Calculated properties

Calculations on valence-band holes in Ag2SrGeSeS3 (P1, no. 1) with r2SCAN + SOC (remark: The undoped crystal's own electrons and holes change the coefficient by 10 μV/K or more up to 10¹⁸ per cm³ at 900 K, and the second set's often at heavier doping and lower temperature too. Those values hang on the gap, and on giving electrons and holes the same relaxation time. r2SCAN usually makes a gap too narrow. HSE06 gives these bands a gap of 1.25 eV) yield a Seebeck coefficient at 300 K (doping 1e+18 per cm³) of 394 μV/K, a Seebeck coefficient at 300 K (doping 1e+19 per cm³) of 204 μV/K and a Seebeck coefficient at 300 K (doping 1e+20 per cm³) of 65 μV/K. With r2SCAN+rVV10, we obtain for Tl2BrCl (P4/mmm, no. 123) an electron mass (in the ab plane) of 0.37 m_e and an electron mass (along c) of 0.35 m_e. Calculations on SnLaCa2Si (Cmcm, no. 63) (NM calculation) with r2SCAN+rVV10 yield a formation energy of -0.61 eV/atom. With PBEsol, we obtain for WTaN(10-10) (P31m, no. 157) (13.5 Å thick) a work function of 4.28 eV. Calculations on ScY2Se3 (Immm, no. 71) with r2SCAN yield a wavelength (dip in reflectance) of 400 nm and a reflectance (dip in reflectance) of 7 %. With r2SCAN+rVV10, we obtain for K6TeBr4 (Cmcm) a nearest neighbours (K–Br) of 3.17 Å and a nearest neighbours (K–Te) of 3.34 Å. With HLE17, we obtain for B substituting for C in HgFeC4N4S4 (I-4) (25% B) a net spin moment of the cell of 4.996 μB and a largest spin moment on one atom of 3.784 μB. With r2SCAN, we obtain for PdCa2SrN (P4/mmm, no. 123) a quadrupole coupling size (Ca) of 11.4 MHz, a highest NQR line (Ca) of 2.44 MHz, a field gradient Vzz (N) of 0.50 ×10²¹ V/m², a field gradient's asymmetry (N) of 0.00, a quadrupole coupling size (N) of 0.246 MHz and a highest NQR line (N) of 0.184 MHz. With r2SCAN+rVV10, we obtain for Rb3CeU2S6 (C2/m) a magnetisation of 0.24 T. With r2SCAN+rVV10, we obtain for C6H2O2F4 (P21/c, no. 14) an energy above hull of 317 meV/atom, a cohesive energy of 5.12 eV/atom and a density of 2.13 g/cm³. With BEEF-vdW, we obtain for Pd2CoMgB (P4/mmm, no. 123) a formation energy of -0.29 eV/atom. With r2SCAN, we obtain for Pd8GaTe2 (C2/m) a calculated band gap with spin-orbit coupling of 0.00 eV. Calculations on C6H12O2N2 (P-1, no. 2) with r2SCAN+rVV10 yield an energy above hull of 61 meV/atom, a cohesive energy of 4.47 eV/atom and a density of 1.45 g/cm³. With r2SCAN+rVV10, we obtain for PaK2Br2Cl4 (I4/mmm, no. 139) an energy above hull of 39 meV/atom, a cohesive energy of 4.03 eV/atom, a density of 3.56 g/cm³ and a formation energy with spin-orbit coupling of -2.143 eV/atom. Calculations on PdMn2Tl3Cl9 (P-3m1, no. 164) with r2SCAN+U+rVV10 yield a hole mass (in the ab plane) of 5.4 m_e. With r2SCAN, we obtain for InPt5As (P4/mmm, no. 123) a bulk modulus of 210 GPa.